## TiMoB2C in R3m
DFT-PBEsol results
total magnetic moment: 0.00 μB per formula unit

## monoclinic Ca₂AgO₃ in C2/m
DFT (r2SCAN) results
total magnetic moment: 0.00 μB per formula unit

## orthorhombic PdSc₂O₄ in Pbcn
DFT (r2SCAN) results
total magnetic moment: 0.00 μB per formula unit

## tetragonal Fe₃Co₄Ge in P4/mmm
DFT (r2SCAN) results
total magnetic moment: 15.78 μB per formula unit

## Hf2Ag in I4/mmm
DFT (r2SCAN) results
total magnetic moment: 0.00 μB per formula unit

## orthorhombic TlCu₂GaSe₄ in Pmn2₁
DFT (r2SCAN) results
total magnetic moment: 0.00 μB per formula unit

## monoclinic Sc₂VTe₅ in Pc
r²SCAN+rVV10 results
total magnetic moment: 0.00 μB per formula unit

## triclinic Zr₂GeO₆ in P1̄
DFT (r2SCAN) results
total magnetic moment: 0.00 μB per formula unit

## VCrCo2Si2 in P21/m
DFT (r2SCAN) results
total magnetic moment: 0.00 μB per formula unit

## monoclinic La₃YIn₄Bi₄Sb₄ in Pm
r²SCAN+rVV10 results
total magnetic moment: 0.00 μB per formula unit

## monoclinic Li₄ZnIrO₆ in C2/m
DFT (r2SCAN) results
total magnetic moment: 0.00 μB per formula unit

## cubic Co₃Ni₂₀B₆ in Fm3̄m
DFT (r2SCAN) results
total magnetic moment: 0.00 μB per formula unit

## monoclinic Tm₂Ta₃Si₄ in P2₁/c
DFT (r2SCAN) results
remark: 4f moments left out
total magnetic moment: 0.00 μB per formula unit

## trigonal Ba₂HfTiS₆ in P3m1
r²SCAN+rVV10 results
total magnetic moment: 0.00 μB per formula unit

## tetragonal Mg₂V₅O₈ in P4₂/mmc
r²SCAN+U results
total magnetic moment: 0.00 μB per formula unit

## Ag2ZnSiO4 in Pc
DFT (r2SCAN) results
total magnetic moment: 0.00 μB per formula unit

## RbOsO3F3 in R3
DFT (r2SCAN) results
total magnetic moment: 0.00 μB per formula unit

## Ti2MnSe6 in C2/m
DFT (r2SCAN) results
total magnetic moment: 3.08 μB per formula unit

## Ba3Fe2O6 in P21/c
DFT (r2SCAN) results
total magnetic moment: 0.00 μB per formula unit

## orthorhombic erbium ferrite (ErFeO₃) in Pnma
DFT (r2SCAN) results
remark: in its own antiferromagnetic order; 4f moments left out
total magnetic moment: 0.00 μB per formula unit

## cubic CoZr₆Cl₁₅ in Im3̄m
r²SCAN+rVV10 results
total magnetic moment: 0.00 μB per formula unit

## monoclinic CuCl₂·2H₂O in C2/m
r²SCAN+rVV10 results
total magnetic moment: 0.00 μB per formula unit

## tetragonal RaMnO₂ in P4₁2₁2
r²SCAN+U results
total magnetic moment: 0.00 μB per formula unit

## hexagonal AlSF in P6̄m2
DFT (r2SCAN) results
total magnetic moment: 0.00 μB per formula unit

## tetragonal Cd₂SeS in I4̄2d
DFT (r2SCAN) results
total magnetic moment: 0.00 μB per formula unit

## RhNi7 in Fm-3m
hybrid DFT (HSE06) results
total magnetic moment: 7.21 μB per formula unit

## antiperovskite Sc₃TlC
DFT (r2SCAN) results
total magnetic moment: 0.00 μB per formula unit

## Na3RuF7 in Cm
revPBE0 results
remark: another spin order may be lower
total magnetic moment: 2.00 μB per formula unit

## orthorhombic OsFe₅Pt₂ in Cmmm
DFT (r2SCAN) results
remark: another spin order may be lower
total magnetic moment: 15.50 μB per formula unit

## monoclinic V₃O₅F₃ in Cc
r²SCAN+U results
total magnetic moment: 2.00 μB per formula unit

## orthorhombic Cs₂Ba₄Sc₂₀Hf₂Ge₆N₁₇ in Immm
DFT (r2SCAN) results
remark: the magnetic order is undecided
total magnetic moment: 1.27 μB per formula unit

## tetragonal InVI₂F in P4/mmm
r²SCAN+U+rVV10 results
total magnetic moment: 0.00 μB per formula unit